Calculated properties

Compound; Symmetry; Method; Result
monoclinic In3Ga3Se5Te; Cm; PBE+D3(BJ); "unit-cell volume 666.1 Å³; number of formula units Z 2"
rhombohedral magnesium telluride (MgTe2); R-3m; PBE; "unit-cell volume (hexagonal axes) 302.5 Å³; number of atoms in the cell 9"
triclinic gold copper bismuth oxide (Au2CuBiO4); P1; PBEsol; unit-cell volume (Z = 1) 127.2 Å³
monoclinic lutetium scandium aluminum oxide (Lu6Sc5AlO18); Cm; r2SCAN0; "unit-cell volume (60 atoms) 750.6 Å³; volume per atom 12.51 Å³"
trigonal Ti3Si2B2; P-3m1; r2SCAN; unit-cell volume (Z = 1) 86.73 Å³
BaTa2O6; Pbam; r2SCAN; "unit-cell volume 249.5 Å³; number of formula units Z 2; volume per atom 13.86 Å³"
cubic CsPbCl3; -; PBE; "unit-cell volume 186.8 Å³; number of formula units Z 1; volume per atom 37.35 Å³"
cubic Cu3N; -; rev-vdW-DF2; unit-cell volume (4 atoms) 56.30 Å³
orthorhombic barium indium bismuth antimonide (Ba2In6BiSb); Amm2; HISS; "unit-cell volume 649.2 Å³; number of atoms in the cell 20; volume per atom 32.46 Å³"
tetragonal potassium copper sulfide (KCu5S4); P-4m2; r2SCAN; "unit-cell volume 345.6 Å³; number of formula units Z 2"
orthorhombic lithium cadmium lead oxide (Li2CdPbO4); Cmmm; PBEsol; "unit-cell volume 182.4 Å³; number of formula units Z 2; volume per atom 11.40 Å³"
B2 YRh; Pm-3m; SevenNet-0 (machine-learned potential); "unit-cell volume (Z = 1) 40.88 Å³; volume per atom 20.44 Å³"
orthorhombic Ga6AsP5; C222; r2SCAN; "unit-cell volume 494.8 Å³; number of atoms in the cell 24; volume per atom 20.62 Å³"
cubic MgNiCuSn intermetallic; F-43m; PET-OMat-S (machine-learned potential); "unit-cell volume 245.3 Å³; number of atoms in the cell 16"
monoclinic Si5GeSb8; Cc; PBEsol; "unit-cell volume 1589 Å³; number of atoms in the cell 56"
monoclinic Al2GeSiO7; Cm; r2SCAN; "unit-cell volume 229.4 Å³; number of atoms in the cell 22"
VCo3; P63/mmc; r2SCAN+rVV10; "unit-cell volume 257.8 Å³; number of formula units Z 6"
orthorhombic YPt2Cu3 intermetallic; Imm2; r2SCAN; "unit-cell volume 189.6 Å³; number of atoms in the cell 12"
Pb3Sn2SeTe4; I4/mmm; PET-OMAD-S (machine-learned potential); "unit-cell volume 629.7 Å³; number of formula units Z 2; volume per atom 31.48 Å³"
cubic perovskite CaSnO3; -; PBEsol; "unit-cell volume 67.44 Å³; number of formula units Z 1; volume per atom 13.49 Å³"
trigonal potassium palladium carbide (K2PdC2); P-3m1; LDA; "unit-cell volume 111.7 Å³; number of formula units Z 1; volume per atom 22.34 Å³"
orthorhombic SrRuSn2 intermetallic; Cmcm; r2SCAN; "unit-cell volume 390.7 Å³; number of atoms in the cell 16"
L12 MgAg3; Pm-3m; EAM (force field); "unit-cell volume 72.69 Å³; number of formula units Z 1"
Ni2SeO; Fmmm; PBEsol; "unit-cell volume (Z = 8) 428.3 Å³; volume per atom 13.38 Å³"
rhombohedral Ga5P2As2Sb; R3m; LDA; "unit-cell volume (hexagonal axes) 667.9 Å³; number of formula units Z 3"
tetragonal SnTiSi2O8; I-4m2; SevenNet-l3i5 (machine-learned potential); "unit-cell volume (Z = 2) 251.0 Å³; volume per atom 10.46 Å³"
MgZnSe2; P3m1; PBE+D3(BJ)+U; "unit-cell volume 96.14 Å³; number of formula units Z 1"
Ba2ZrTiO6; Fm-3m; PBEsol; "unit-cell volume 539.8 Å³; number of formula units Z 4"
TiZn2 Laves phase; -; PBEsol; "unit-cell volume 171.9 Å³; number of formula units Z 4; volume per atom 14.33 Å³"
monoclinic rubidium silver selenide (RbAg3Se2); C2/m; r2SCAN; "unit-cell volume 603.4 Å³; number of formula units Z 4"
rhombohedral cadmium iodide (CdI2); R-3m; PET-OMat-S+D3(BJ) (machine-learned potential); "unit-cell volume (hexagonal axes) 321.5 Å³; number of atoms in the cell 9"
anatase TiO2; -; MS0; unit-cell volume (Z = 4) 138.6 Å³